First-principles data

According to DFT (r2SCAN), MgZr4O9 (C2/m) has a phonon entropy Sph(50 K) of 8 J/(mol K), a phonon entropy Sph(100 K) of 45 J/(mol K), a phonon entropy Sph(200 K) of 144 J/(mol K), a phonon entropy Sph(298 K) of 237 J/(mol K), a phonon entropy Sph(600 K) of 444 J/(mol K) and a phonon entropy Sph(1000 K) of 613 J/(mol K).
At the DFT (r2SCAN) level, Ta2Nb5Pd2 (P-1) shows an E above hull of 46 meV atom⁻¹, a cohesive energy Ec of 6.39 eV/atom, a D(EF) of 0.91 per eV per atom, a bare electronic specific heat coefficient γ of 19.35 mJ/(mol K²), a mass density of 11.14 g/cm³ and a formation energy E_f calculated with spin–orbit coupling (SOC) of -0.137 eV/atom.
According to PBEsol+DMFT, Zr4FeCo (I422) has an electronic specific heat coefficient of 16.332 mJ/(mol K²).
At the DFT (r2SCAN) level, TiVPd4 (Pmmm) shows an E above hull of 58 meV atom⁻¹, a cohesive energy Ec of 4.76 eV/atom, a D(EF) of 0.83 per eV per atom, a bare electronic specific heat coefficient γ of 11.76 mJ/(mol K²) and a mass density of 9.82 g/cm³.